DFT results

YB$_4$(100)/Cu(110), lattice match 2; r2SCAN+rVV10; interface separation energy 2.80 J m⁻²; minimum distance across the interface d$_{min}$ 2.00 Å; work function difference (YB$_4$ minus Cu) -0.836 eV